Calculated properties

Task: estimate the r2SCAN, harmonic result for YCoNi (space group Imma).
Answer: edge wavenumber ratio ν_high/ν_low for the first gap in the r2SCAN lattice vibration spectrum (1 in the absence of a gap) 1, zero-point energy (r2SCAN) 29.4 meV/atom and vibrational entropy S_vib at 298 K (r2SCAN) 101.7 J/(mol K)